Calculated properties

Task: estimate the DFT (r2SCAN) result for zircon-type YPO4.
Answer: total magnetic moment 0.00 μB per formula unit